## K2LiAsF6 in Fm-3m
r2SCAN results
conduction-band density-of-states effective mass: 8.8 mₑ
CB effective density of states at 300 K: 6.6e+20 cm⁻³
energy separation between the two lowest conduction bands: 0.00 eV
hole eff. mass: 2.9 mₑ
hole DOS effective mass: 8.9 mₑ
valence band effective density of states Nv at 300 K: 6.7e+20 cm⁻³

## Bi4V2O11 in P-1, interstitial V
r²SCAN with HSE06 band edges results
remark: further charges may be stable
transition level ε(4+/5+) measured from the VBM: 2.16 eV

## Pd7SnSb2As2 in I4/mmm
r2SCAN results
mean Bader effective charge QB of Pd: -0.28 e
mean Bader effective charge QB of Sn: 0.84 e
mean Bader effective charge QB of Sb: 0.42 e
mean Bader effective charge QB of As: 0.14 e

## Y2Pt3InGa4 in P-4m2
r2SCAN results
ε″ (interband, 3 eV): 10
ε″ (interband, 5 eV): 7.4

## Ni0.5Mg1.5V2O7 in P21/c, random alloy
r²SCAN+U results
density ρ: 3.64 g/cm3
excess volume relative to Vegard's law: -0.1 %

## BeCN2 in I-4m2, Cu interstitial defect (Cu_i), at the allowed chemical potentials that minimize its formation energy
r²SCAN with HSE06 band edges results
formation energy at the VBM for charge state +1: 1.31 eV

## VCr5Rh6 in Immm
r2SCAN results
principal EFG component Vzz at the V site: 0.98 ×10²¹ V/m²
η of the EFG at V: 0.56
V quadrupolar coupling constant CQ (absolute value): 1.23 MHz
highest V NQR frequency: 0.256 MHz

## YSc2Zr2 in P4/mbm
r2SCAN results
hyperbolic bandwidth: 0.00 eV
mean imaginary part of the interband dielectric function from 800 to 2500 nm: 32

## CoRh6Ga in C2/m
r2SCAN results
average Bader volume of Co: 10.3 Å3
average Bader volume of Rh: 14.5 Å3
average Bader volume of Ga: 10.8 Å3

## Bi2Se2IBr in P3m1
r²SCAN+rVV10 results
minimum bismuth–selenium bond distance d_min: 2.84 Å
minimum bismuth–bromine bond distance d_min: 3.07 Å
minimum bismuth–iodine bond distance d_min: 3.24 Å

## ScB2C in P4_2/mbc
r2SCAN results
magnetic moment: 0.00 μB per atom

## MgZr2 in Cmcm
r2SCAN results
Zr 4d orbital occupancy per atom: 3.3
barycentre of the filled part of the Zr 4d band referenced to the Fermi energy: -1.34 eV

## MgPdSi in P21/c, (010) surface, ending in MgPdSi over MgPdSi
r2SCAN results
E_surf: 1.16 J/m²

## Ag3Hg2AsI4 in I-4m2
HSE06 results
theoretical VBM–CBM gap: 1.18 eV

## Cu7Sb in Fm-3m
GFN1-xTB (tight binding) results
longitudinal wave speed cL in a polycrystal: 3.907 km/s
transverse wave speed cT in a polycrystalline solid: 1.579 km/s
Debye characteristic temperature from elastic data: 219.1 K

## Y2Bi in Pnma
r²SCAN+rVV10 results
partial DOS of Y 4d states at EF per eV and Y atom: 0.62
partial DOS of Bi 6s states at EF per eV and Bi atom: 0.010
partial DOS of Bi 6p states at EF per eV and Bi atom: 0.082